Q: What does DFT-r2SCAN give for Hf3Ti2MoN6 (space group Pm)?
A: The unit cell volume is 128.1 Å³ and the number of formula units Z is 1.

Task: estimate the DFT-r2SCAN result for Sn7Ge5 (space group Cm).
Answer: conventional cell volume 576.5 Å³ and number of formula units Z 2